First-principles data

formula & space group & theory & result \\
\hline
NbSe2Cl2 & C2/m & r²SCAN+rVV10 & unit cell volume (Z = 4) 467.6 Å³ \\
TlCu2BiCl6 & R-3 & SevenNet-0 (machine-learned potential) & volume of the conventional unit cell (hexagonal axes) 909.9 Å³; number of atoms in the cell 30 \\
Cs3Cu2Cl3IBr & I-4m2 & HSE06 & conventional cell volume 709.8 Å³; number of formula units Z 2 \\
ScIn3Se4Te2 & Cm & rev-vdW-DF2 & volume of the unit cell (20 atoms) 587.7 Å³ \\
Pd5InAs & P4/mmm & PBEsol & unit cell volume (Z = 1) 110.7 Å³ \\
Pt2CuZn & Fm-3m & r²SCAN & volume of the conventional unit cell 219.2 Å³; number of atoms in the cell 16; volume per atom 13.70 Å³ \\
YbRh3Ga2 & P6/mmm & r²SCAN & volume of the conventional unit cell 101.2 Å³; number of atoms in the cell 6 \\
TiMoNi2Si2 & Pmc21 & PBE & cell volume 155.9 Å³; number of atoms in the cell 12 \\